Simulation summary

Within a model fitted to full electron-phonon transport (PBEsol, on bands fitted to HSE06's), B2AsP (I-42d, tetragonal) (carriers: electrons) is found to have a maximum n-type power factor (direction-averaged, from a model fitted to full matrix elements) of 120 μW/(cm K²).